According to MACE-MPA-0 (machine-learned potential), Ni3CuAl2 [P3m1, #156] has a unit cell volume (6 atoms) of 73.03 Å³.
At the SevenNet-0 (machine-learned potential) level, Sc3Ru2Co [Cmmm, #65] shows a unit cell volume of 194.7 Å³ and a number of atoms in the cell of 12.